Simulation summary

We ran GFN1-xTB (tight binding) on tetragonal In2GaAl2P5 (indium gallium aluminum phosphide) in I-4m2 and found that its volume of the unit cell is 468.4 Å³ and its number of atoms in the cell is 20.
We ran GGA-PBEsol on cubic RuCoZnSi (ruthenium cobalt zinc silicide) in F-43m and found that its volume of the conventional unit cell is 188.1 Å³ and its number of atoms in the cell is 16.
When 6H-ZnS in P63mc is calculated with GGA-PBE, the cell volume (12 atoms) is 241.6 Å³ and the volume per atom is 20.13 Å³.
We ran MACE-MPA-0 (machine-learned potential) on monoclinic AlGa2PS3 in Cm and found that its unit cell volume (Z = 2) is 310.4 Å³ and its volume per atom is 22.17 Å³.
When tetragonal Cr-Ni-Ir compound CrNiIr2 in P4/mmm is calculated with r²SCAN, the volume of the conventional unit cell (4 atoms) is 51.80 Å³.
When trigonal LaMgGaGe2 (lanthanum magnesium gallium germanide) in P3m1 is calculated with r²SCAN, the unit cell volume (5 atoms) is 118.0 Å³.
When rhombohedral Cr3W3Ge2 (chromium tungsten germanide) in R32 is calculated with HSE, the volume of the unit cell (hexagonal axes, Z = 3) is 322.6 Å³ and the volume per atom is 13.44 Å³.
When rhombohedral Ag2Br6Te in R-3 is calculated with r2SCAN+D4, the volume of the conventional unit cell (hexagonal axes, Z = 3) is 799.7 Å³ and the volume per atom is 29.62 Å³.
When rhombohedral Al4AsGaP4 in R3m is calculated with GFN1-xTB (tight binding), the unit cell volume (hexagonal axes) is 649.0 Å³, the number of atoms in the cell is 30 and the volume per atom is 21.63 Å³.
When BiPtAlSe4 in P21/m is calculated with r2SCAN+rVV10, the cell volume is 376.9 Å³, the number of formula units Z is 2 and the volume per atom is 26.92 Å³.
We ran GGA-PBEsol on orthorhombic V-Zn compound V5Zn in Cmmm and found that its unit-cell volume is 155.9 Å³ and its number of formula units Z is 2.
We ran DFT-LDA on HfTaZr6Si8 in Pm and found that its volume of the unit cell is 266.2 Å³, its number of formula units Z is 1 and its volume per atom is 16.63 Å³.
We ran GGA-PBE on Na2HF in Pnma and found that its cell volume is 257.9 Å³ and its number of atoms in the cell is 16.
When triclinic CrMn12Ni3Si26 (chromium manganese nickel silicide) in P1 is calculated with r²SCAN, the cell volume V is 502.3 Å³ and the number of formula units Z is 1.
We ran r²SCAN on tetragonal NiPtGe (nickel platinum germanide) in P4/nmm and found that its unit-cell volume is 81.48 Å³, its number of atoms in the cell is 6 and its volume per atom is 13.58 Å³.
When trigonal Al3InNP3 in P3m1 is calculated with MACE-MPA-0 (machine-learned potential), the conventional cell volume (8 atoms) is 155.7 Å³.